DFT results

According to PET-OMat-S (machine-learned potential), MgYAuCu (F-43m) has a unit cell volume of 315.6 Å³ and a number of formula units Z of 4.
According to r²SCAN+SOC, IrPdSi₂ (P4/mmm) has a unit cell volume (Z = 1) of 54.28 Å³.
According to HSE, hexagonal ZrO has a unit cell volume of 76.14 Å³ and a number of atoms in the cell of 6.
At the SevenNet-0 (machine-learned potential) level, In₂Ga₂NAs₃ (P3m1) shows a unit cell volume (Z = 1) of 187.1 Å³.